First-principles data

When a gallium(II) sulfide/tungsten ditelluride van der Waals heterostructure is calculated with r2SCAN+rVV10 with HSE06 band edges (remark: this method failed a lab check: barrier for holes), the hole barrier from the lower sheet into the upper is 2.102 eV.
We ran r2SCAN+rVV10 with HSE06 band edges on a lanthanum oxyiodide/platinum diselenide van der Waals heterostructure (remark: this method failed a lab check: barrier for holes) and found that its hole barrier from the lower sheet into the upper is 1.18 eV.
We ran r2SCAN+rVV10 with HSE06 band edges on ZrSe3 on GaS (remark: this method failed a lab check: barrier for holes) and found that its hole barrier from the lower sheet into the upper is -1.04 eV.